Simulation summary

r2SCAN meta-GGA gives W3Ga (Pm-3n) a mean atoms-in-molecules (AIM) charge on W of 0.04 e and a mean atoms-in-molecules (AIM) charge on Ga of -0.12 e.

r2SCAN meta-GGA predicts that CoMnZrGe (No. 216) has a conduction-band effective mass of 1.53 m_0.

r2SCAN+rVV10 gives AuY₆Te₃S₂ (No. 12) a number of electrons in occupied 5p states per Te atom of 4.5, a mean energy of the filled tellurium 5p states measured from the Fermi level of -4.18 eV, a number of electrons in occupied 3p states per S atom of 4.7 and a mean energy of the filled sulfur 3p states measured from the Fermi level of -5.29 eV.

r2SCAN meta-GGA gives Mn₂CoSr₈N₈ (No. 12) a magnetisation μ_0M of 0.033 T and a spin polarization of the density of states at the Fermi level of 100 %.